Computed values

LiMnO4 (Cmcm) was studied in r²SCAN shifted to the HSE06 gap, where its static refractive index n(0) equals 2.30, its electronic part of the relative permittivity (εel) equals 5.31, its n(589 nm) equals 2.53, its long-wavelength birefringence equals 0.036, its Δn at 589 nm equals 0.076 and its optical absorption edge at 1 μm⁻¹ (direct transitions only) equals 2.71 eV.

Within r²SCAN with HSE06 band edges, Si on P's site in LaAs2P3 (P21/m) (site 4f at 0.38 0.59 0.02, in the growth that favours it most) is found to have a formation energy E_f of the defect with charge 0 for a Fermi level at the top of the valence band of 0.45 eV and a formation energy E_f of the defect with charge -1 for a Fermi level at the top of the valence band of 0.47 eV.

the a-ZrO2/Hf3Y interface was studied in DFT-r2SCAN (remark: a learned potential made the glass; this method failed a lab check: effective work function on HfO₂), where its eWF equals 3.61 eV.

gallium bismuthide (P21/m) was studied in r²SCAN+rVV10, where its CIELAB lightness L* equals 94, its CIELAB red-green coordinate a* equals -1, its b* equals 2 and its C* value in CIELAB color space equals 2.

Within r²SCAN+rVV10 with HSE06 band edges, the SrCl2 (110)/KDyS2 (10-14) interface (remark: 4f levels left out) is found to have a barrier height for holes going from SrCl2 to KDyS2 of -2.32 eV and a barrier height for electrons going from KDyS2 to SrCl2 of 1.17 eV.

Sc4IrCu2Ga (R-3m) was studied in DFT-r2SCAN, where its modulus of elasticity in shear equals 50.5 GPa, its Young's modulus of elasticity equals 131 GPa, its Poisson's ratio ν equals 0.30, its density equals 6.82 g cm⁻³, its bulk modulus (K) equals 109 GPa and its Ranganathan–Ostoja-Starzewski anisotropy index equals 0.54.

Within DFT (LDA), CsKO (R3m) is found to have a theoretical band gap Eg of 0.76 eV.

Hole-type charge carriers in PrAlH6 (R-3m) was studied in r²SCAN+SOC, where its maximum power factor divided by relaxation time at 300 K equals 16 ×10¹⁰ W/(m K² s), its maximum power factor divided by relaxation time at 600 K equals 61 ×10¹⁰ W/(m K² s) and its maximum power factor divided by relaxation time at 900 K equals 110 ×10¹⁰ W/(m K² s).

Within DFT-r2SCAN, Ag2ZnSn (P4/mmm) is found to have a Fermi-level density of states of 0.29 per eV per atom.

Within r²SCAN+rVV10, C16H16NO2Ru (P-1) is found to have a first-neighbor distance r(H–C) of 1.08 Å, a first-neighbor distance r(C–O) of 1.16 Å, a first-neighbor distance r(N–C) of 1.34 Å, a nearest-neighbour C–C distance of 1.39 Å and a first-neighbor distance r(Ru–C) of 1.84 Å.

SrTi2Pt2 (I4/mmm) was studied in DFT-r2SCAN, where its cell volume per atom equals 20.9 Å³ per atom.

AuCu2Al (F-43m) was studied in EAM (force field), where its ΔE relative to P4/mmm equals 41.02 meV atom⁻¹.

Ho2BiO2 (I4/mmm) was studied in DFT-r2SCAN, where its average Ho Bader charge equals 2.02 e, its average Bi Bader charge equals -1.23 e and its average O Bader charge equals -1.41 e.

Within DFT-r2SCAN, W2SiP (P4mm) is found to have a ratio of absorption cross-section to particle volume for a small sphere suspended in water at wavelengths of 400 to 700 nm of 9.1 μm²/μm³ and a ratio of absorption cross-section to particle volume for a small sphere suspended in water at wavelengths of 700 to 1350 nm of 7.0 μm²/μm³.

Mo4Au3O12 (Im-3) (fixed Mo4Cu3O12 cell) was studied in DFT-HSE06, where its DOS within ~0.4 eV of EF equals 0.211 states/eV per atom.

Within DFT-PBEsol, Hf8CoRhZn2 (I4/mmm) is found to have a net magnetization of 0.02 μB per atom.

A defect pair of magnesium incorporated on the aluminum sublattice and a hydrogen interstitial defect in alpha-aluminum oxide (R-3c) was studied in PBE0, where its transition level (2+/0) above Ev equals 0.79 eV and its transition level (0/2−) above Ev equals 6.41 eV.

La2Mg16Ru (R3m) was studied in DFT-r2SCAN, where its Fermi-level density of states equals 0.45 per eV per atom.

Within r²SCAN+rVV10, amorphous In40Ga26Sn23Zn11 oxide (remark: a learned potential made the glass) is found to have a density of 6.364 g cm⁻³, a Young's modulus of elasticity of 109.125 GPa, a cation coordination number (mean) of 5.327, an avg. bond length of 2.064 Å and a ΔE_form of -1.816 eV per atom.

Within r²SCAN+rVV10, Sr2SnSb4 (P-4m2) is found to have an unscreened intraband plasma energy of 4.37 eV, an unscreened plasma energy (minimum over polarisation directions) of 0.40 eV, a lowest plasmon energy of 13.25 eV, an opaque-surface solar absorptance α_sol of 51 %, a light transmittance τv of a 10 nm layer of 46 % and a hyperbolic window width of 1.04 eV.

InSbSe (Cm) (at 300 K) was studied in r²SCAN+rVV10, where its κ_lat equals 3.2 W m-1 K-1, its κL (isotopically pure) equals 3.2 W m-1 K-1, its lattice thermal conductivity at a crystallite size of 100 nm equals 2.0 W m-1 K-1, its phononic thermal diffusivity equals 2.7 mm²/s, its constant-volume heat capacity equals 1.19 MJ/(m³ K) and its anharmonic linewidth/frequency (heat-capacity-weighted, %) equals 0.97.

Within DFT-HSE06, Cs2KCo3Se6 (C2/m) (under biaxial strain of +2.4% in the (100) plane) is found to have a lowest Γ-point phonon frequency excluding acoustic modes (imaginary reported as negative) of 41.74 1/cm.

Within r²SCAN+D4, LLF (I41/a) is found to have an E_f of -4.04 eV per atom.

Within DFT-r2SCAN, ZrNb2Fe5 (P63mc) is found to have a density of 7.96 g cm⁻³, a ΔE vs. competing phases of 50 meV atom⁻¹, a cohesive energy per atom of 5.28 eV per atom and a DOS(EF) of 0.78 per eV per atom.